Computed values

1. Zr3Cu4Si4 (121) surface (space group Immm, #71), terminated by Cu over Si: r2SCAN tensile surface stress averaged over directions 2.0 N/m
2. Sc2HfP3 (10-1) surface (space group C2/m, #12), terminated by Sc2HfP3 over Sc2HfP3: r2SCAN tensile surface stress averaged over directions 2.0 N/m
3. Sc3Zn5 (space group I4/mmm), (101) surface, ending in half a plane of Zn over Zn and Sc: r2SCAN tensile surface stress averaged over directions 1.3 N/m
4. BaYFe2O5 (space group P4/mmm), (102) surface, ending in half a plane of O over O and O: r2SCAN+U tensile surface stress averaged over directions 1.4 N/m
5. Nb2Mn3Ni (10-10) surface (space group P63/mmc, #194), terminated by Mn over 2 Nb: r2SCAN tensile surface stress averaged over directions 0.0 N/m
6. K2Nb3O5Cl7 (space group C2/c), (100) surface, ending in K over 3 Cl: r2SCAN tensile surface stress averaged over directions -0.1 N/m
7. delafossite CuRhO2 (10-11) surface, terminated by a half-occupied layer of Cu over O: r2SCAN tensile surface stress averaged over directions 0.8 N/m
8. BiGaF6 (11-20) surface (space group R-3, #148), terminated by F over 2 F: r2SCAN tensile surface stress averaged over directions 0.0 N/m
9. L21 Co2FeAl (110) surface, terminated by Co2FeAl over Co2FeAl: r2SCAN tensile surface stress averaged over directions 1.4 N/m
10. Sr13Si14O (001) surface (space group C2/m, #12), terminated by a half-occupied layer of SrO over Si: r2SCAN tensile surface stress averaged over directions 0.8 N/m
11. Ti5GaSb2 (100) surface (space group I4/mcm, #140), terminated by Ti over Sb: r2SCAN tensile surface stress averaged over directions 1.5 N/m
12. DyAu3Al7 (0001) surface (space group R-3c, #167), terminated by a half-occupied layer of Dy over 3 Al: r2SCAN tensile surface stress averaged over directions 1.2 N/m